Within DFT-r2SCAN, anti-NiAs-type rhodium monoboride (RhB) is found to have a hull distance of 0.0 meV per atom, an E_coh of 6.25 eV atom⁻¹, a DOS(EF) of 0.13 per eV per atom, a band value of the electronic specific heat coefficient of 0.60 mJ/(mol K²) and a mass per unit volume of 9.35 g/cm³.
Within DFT-r2SCAN, Cu7Ag (space group Cmmm) is found to have a hull distance of 64 meV per atom, an E_coh of 3.70 eV atom⁻¹, a DOS(EF) of 0.28 per eV per atom, a band value of the electronic specific heat coefficient of 5.28 mJ/(mol K²) and a mass per unit volume of 9.39 g/cm³.
SrRuRhB2 (space group I-4m2) was studied in DFT-r2SCAN, where its hull distance equals 4 meV per atom, its E_coh equals 5.70 eV atom⁻¹, its DOS(EF) equals 0.33 per eV per atom, its band value of the electronic specific heat coefficient equals 3.95 mJ/(mol K²) and its mass per unit volume equals 6.30 g/cm³.
Within r²SCAN+U, CuMn3Fe8O16 (space group R3m) is found to have a hull distance of 31 meV per atom, a DOS(EF) of 0.13 per eV per atom, a band value of the electronic specific heat coefficient of 9.0 mJ/(mol K²) and a mass per unit volume of 5.03 g/cm³.
Co3RhAl4 (space group P4/mmm) was studied in DFT-r2SCAN, where its hull distance equals 7 meV per atom, its E_coh equals 4.94 eV atom⁻¹, its DOS(EF) equals 0.22 per eV per atom, its band value of the electronic specific heat coefficient equals 4.24 mJ/(mol K²) and its mass per unit volume equals 6.79 g/cm³.
Within DFT-r2SCAN, LaMn2GeC (space group Cmcm) is found to have a hull distance of 59 meV per atom, an E_coh of 4.77 eV atom⁻¹, a DOS(EF) of 0.47 per eV per atom, a band value of the electronic specific heat coefficient of 5.50 mJ/(mol K²) and a mass per unit volume of 6.56 g/cm³.
Within DFT-r2SCAN, La3Fe2Cu2Si4 (space group Immm) is found to have a hull distance of 49 meV per atom, an E_coh of 4.91 eV atom⁻¹, a DOS(EF) of 0.49 per eV per atom, a band value of the electronic specific heat coefficient of 12.8 mJ/(mol K²) and a mass per unit volume of 5.97 g/cm³.
Within DFT-r2SCAN, BaMg2Pt (space group Cmcm) is found to have a hull distance of 0.0 meV per atom, an E_coh of 3.40 eV atom⁻¹, a DOS(EF) of 0.55 per eV per atom, a band value of the electronic specific heat coefficient of 5.12 mJ/(mol K²), a mass per unit volume of 5.89 g/cm³ and a heat of formation with spin-orbit effects included of -0.598 eV atom⁻¹.
La6Ag2ON (space group P2_1/c) was studied in r²SCAN+rVV10, where its hull distance equals 13 meV per atom, its E_coh equals 5.00 eV atom⁻¹, its DOS(EF) equals 0.68 per eV per atom, its band value of the electronic specific heat coefficient equals 16.1 mJ/(mol K²) and its mass per unit volume equals 7.01 g/cm³.
Ti4CrSb2 (space group I4/mcm) was studied in DFT-r2SCAN, where its hull distance equals 91 meV per atom, its E_coh equals 4.28 eV atom⁻¹, its DOS(EF) equals 0.28 per eV per atom, its band value of the electronic specific heat coefficient equals 4.69 mJ/(mol K²), its mass per unit volume equals 6.04 g/cm³ and its heat of formation with spin-orbit effects included equals -0.381 eV atom⁻¹.
Within DFT-r2SCAN, Ni2S (space group C2/c) is found to have a hull distance of 79 meV per atom, an E_coh of 4.37 eV atom⁻¹, a DOS(EF) of 0.63 per eV per atom, a band value of the electronic specific heat coefficient of 4.44 mJ/(mol K²) and a mass per unit volume of 6.59 g/cm³.
Within DFT-r2SCAN, La4CoPd3 (space group Pmm2) is found to have a hull distance of 54 meV per atom, an E_coh of 4.69 eV atom⁻¹, a DOS(EF) of 0.68 per eV per atom, a band value of the electronic specific heat coefficient of 12.88 mJ/(mol K²) and a mass per unit volume of 7.78 g/cm³.
L11 PtAg (space group R-3m) was studied in DFT-r2SCAN, where its hull distance equals 0.0 meV per atom, its E_coh equals 4.36 eV atom⁻¹, its DOS(EF) equals 0.39 per eV per atom, its band value of the electronic specific heat coefficient equals 1.82 mJ/(mol K²), its mass per unit volume equals 15.7 g/cm³ and its heat of formation with spin-orbit effects included equals -0.068 eV atom⁻¹.
Pt8B2P (space group C2/m) was studied in DFT-r2SCAN, where its hull distance equals 46 meV per atom, its E_coh equals 5.83 eV atom⁻¹, its DOS(EF) equals 0.41 per eV per atom, its band value of the electronic specific heat coefficient equals 10.8 mJ/(mol K²), its mass per unit volume equals 17.1 g/cm³ and its heat of formation with spin-orbit effects included equals -0.226 eV atom⁻¹.
Ca2RhPtP2 (space group Pmc21) was studied in DFT-r2SCAN, where its hull distance equals 39 meV per atom, its E_coh equals 4.86 eV atom⁻¹, its DOS(EF) equals 0.67 per eV per atom, its band value of the electronic specific heat coefficient equals 9.54 mJ/(mol K²), its mass per unit volume equals 6.25 g/cm³ and its heat of formation with spin-orbit effects included equals -1.180 eV atom⁻¹.
Ti2V3B6 (space group Cmmm) was studied in DFT-r2SCAN, where its hull distance equals 62 meV per atom, its E_coh equals 6.41 eV atom⁻¹, its DOS(EF) equals 0.24 per eV per atom, its band value of the electronic specific heat coefficient equals 6.4 mJ/(mol K²) and its mass per unit volume equals 5.17 g/cm³.
Within DFT-r2SCAN, Chevrel-phase YMo6Se8 is found to have a hull distance of 13 meV per atom, an E_coh of 4.71 eV atom⁻¹, a DOS(EF) of 0.50 per eV per atom, a band value of the electronic specific heat coefficient of 17.8 mJ/(mol K²) and a mass per unit volume of 6.97 g/cm³.
Within DFT-r2SCAN, EuCr2B6 (space group Immm) is found to have a hull distance of 2 meV per atom, an E_coh of 5.62 eV atom⁻¹, a DOS(EF) of 0.38 per eV per atom, a band value of the electronic specific heat coefficient of 8.10 mJ/(mol K²) and a mass per unit volume of 6.36 g/cm³.
Nb4Fe2N (space group Fd-3m) was studied in DFT-r2SCAN, where its hull distance equals 0.0 meV per atom, its E_coh equals 6.17 eV atom⁻¹, its DOS(EF) equals 0.63 per eV per atom, its band value of the electronic specific heat coefficient equals 10.50 mJ/(mol K²) and its mass per unit volume equals 8.28 g/cm³.
Rb2AgPbCl6 (space group P21/c) was studied in r²SCAN+rVV10, where its hull distance equals 28 meV per atom, its E_coh equals 3.14 eV atom⁻¹, its DOS(EF) equals 0.16 per eV per atom, its band value of the electronic specific heat coefficient equals 3.8 mJ/(mol K²), its mass per unit volume equals 4.01 g/cm³ and its heat of formation with spin-orbit effects included equals -1.537 eV atom⁻¹.
La2PtAl3 (space group P6_3/mmc) was studied in DFT-r2SCAN, where its hull distance equals 32 meV per atom, its E_coh equals 4.86 eV atom⁻¹, its DOS(EF) equals 0.63 per eV per atom, its band value of the electronic specific heat coefficient equals 8.94 mJ/(mol K²), its mass per unit volume equals 7.19 g/cm³ and its heat of formation with spin-orbit effects included equals -0.798 eV atom⁻¹.
Within r²SCAN+rVV10, K2BaHgBi2 (space group Pmc2_1) is found to have a hull distance of 0.0 meV per atom, an E_coh of 2.33 eV atom⁻¹, a DOS(EF) of 0.014 per eV per atom, a band value of the electronic specific heat coefficient of 0.18 mJ/(mol K²), a mass per unit volume of 6.26 g/cm³ and a heat of formation with spin-orbit effects included of -0.688 eV atom⁻¹.
Sr2Pd4GaGe3 (space group P-4m2) was studied in DFT-r2SCAN, where its hull distance equals 20 meV per atom, its E_coh equals 4.18 eV atom⁻¹, its DOS(EF) equals 0.51 per eV per atom, its band value of the electronic specific heat coefficient equals 12.0 mJ/(mol K²) and its mass per unit volume equals 7.47 g/cm³.
Within DFT-r2SCAN, ordered ZnGa0.8Al0.2 (space group Pmmn) is found to have a hull distance of 82 meV per atom, an E_coh of 2.15 eV atom⁻¹, a DOS(EF) of 0.27 per eV per atom, a band value of the electronic specific heat coefficient of 1.30 mJ/(mol K²) and a mass per unit volume of 6.34 g/cm³.
Co3TeO8 (space group R-3m) was studied in r²SCAN+U+rVV10, where its hull distance equals 144 meV per atom, its DOS(EF) equals 0.04 per eV per atom, its band value of the electronic specific heat coefficient equals 1.1 mJ/(mol K²), its mass per unit volume equals 5.66 g/cm³ and its heat of formation with spin-orbit effects included equals -0.991 eV atom⁻¹.
Within DFT-r2SCAN, CuZnRuO4 (space group Imma) is found to have a hull distance of 51 meV per atom, an E_coh of 4.44 eV atom⁻¹, a DOS(EF) of 0.21 per eV per atom, a band value of the electronic specific heat coefficient of 3.36 mJ/(mol K²) and a mass per unit volume of 6.39 g/cm³.
Within DFT-r2SCAN, SrNiGa (space group P4/nmm) is found to have a hull distance of 36 meV per atom, an E_coh of 3.46 eV atom⁻¹, a DOS(EF) of 0.72 per eV per atom, a band value of the electronic specific heat coefficient of 5.10 mJ/(mol K²) and a mass per unit volume of 5.17 g/cm³.
Within DFT-r2SCAN, La2Rh2Si (space group C2/c) is found to have a hull distance of 52 meV per atom, an E_coh of 5.59 eV atom⁻¹, a DOS(EF) of 0.65 per eV per atom, a band value of the electronic specific heat coefficient of 7.65 mJ/(mol K²) and a mass per unit volume of 7.89 g/cm³.
LaPtZnAl2 (space group P4/nmm) was studied in DFT-r2SCAN, where its hull distance equals 0.0 meV per atom, its E_coh equals 4.53 eV atom⁻¹, its DOS(EF) equals 0.52 per eV per atom, its band value of the electronic specific heat coefficient equals 6.15 mJ/(mol K²), its mass per unit volume equals 7.57 g/cm³ and its heat of formation with spin-orbit effects included equals -0.871 eV atom⁻¹.
Ag2Au9Zn (space group P4/mmm) was studied in DFT-r2SCAN, where its hull distance equals 8 meV per atom, its E_coh equals 3.25 eV atom⁻¹, its DOS(EF) equals 0.29 per eV per atom, its band value of the electronic specific heat coefficient equals 8.3 mJ/(mol K²), its mass per unit volume equals 16.56 g/cm³ and its heat of formation with spin-orbit effects included equals -0.084 eV atom⁻¹.
Within DFT-r2SCAN, AuGaAl (space group P4/nmm) is found to have a hull distance of 0.0 meV per atom, an E_coh of 3.64 eV atom⁻¹, a DOS(EF) of 0.31 per eV per atom, a band value of the electronic specific heat coefficient of 2.19 mJ/(mol K²), a mass per unit volume of 8.84 g/cm³ and a heat of formation with spin-orbit effects included of -0.393 eV atom⁻¹.
Within DFT-r2SCAN, HfTi3P (space group Pnma) is found to have a hull distance of 70 meV per atom, an E_coh of 5.44 eV atom⁻¹, a DOS(EF) of 0.78 per eV per atom, a band value of the electronic specific heat coefficient of 9.20 mJ/(mol K²), a mass per unit volume of 6.89 g/cm³ and a heat of formation with spin-orbit effects included of -0.684 eV atom⁻¹.